When C2H8NO6P in P21/c is calculated with r²SCAN+rVV10, the electrons per atom (filled shells, C 2p) is 2.3, the band centre from the valence band top (filled shells, C 2p) is -4.96 eV, the electrons per atom (filled shells, H 1s) is 0.5, the band centre from the valence band top (filled shells, H 1s) is -6.15 eV, the electrons per atom (filled shells, P 3p) is 1.1 and the band centre from the valence band top (filled shells, P 3p) is -5.07 eV.
We ran PET-OMat-S (machine-learned potential) on Nb2Fe7 in Fmmm and found that its volume is 12.7 Å³/atom.
When Hg3BeS4 in I-42m ((001) plane strained biaxially by +1%) is calculated with HSE06, the computed band gap is 1.38 eV.
We ran r2SCAN on SrUO4 in R-3m (at 600 K) and found that its frequency below which heat is carried (50%) is 80 cm-1 and its frequency below which heat is carried (90%) is 411 cm-1.